LiLaAg4Ge4 [P4mm] by DFT (PBEsol) -> unit cell volume (10 atoms) 201.4 Å³
PbFCl-type strontium fluoride iodide by vdW-DF3-opt2 -> unit cell volume 156.8 Å³, number of formula units Z 2
Li3CoCr3O8 [No. 166] by r2SCAN+U -> conventional cell volume (hexagonal axes, Z = 3) 413.1 Å³, volume per atom 9.180 Å³
BaSnS3 [No. 12] by WC -> cell volume (Z = 4) 547.9 Å³
LaSc5Rh4 [No. 123] by DFT (PBEsol) -> volume of the unit cell 185.4 Å³, number of formula units Z 1
InGaAl2N4 [No. 111] by RPBE -> unit-cell volume 98.61 Å³, number of formula units Z 1, volume per atom 12.33 Å³
Nb3C2 [P-3m1] by DFT-LDA -> unit cell volume 62.40 Å³, number of atoms in the cell 5
BaIrNiAg [R3m] by DFT (PBEsol) -> unit-cell volume (hexagonal axes, 12 atoms) 262.3 Å³
GaVO3 [R3c] by DFT (PBE) -> unit cell volume (hexagonal axes) 306.3 Å³, number of atoms in the cell 30
Al4Sb3P [No. 215] by DFT (PBE) -> unit cell volume 220.9 Å³, number of formula units Z 1
NiAg6Zn [No. 123] by MACE-MPA-0 (machine-learned potential) -> unit-cell volume 133.5 Å³, number of formula units Z 1
MgHfAs2 [No. 12] by HISS -> unit-cell volume (8 atoms) 163.9 Å³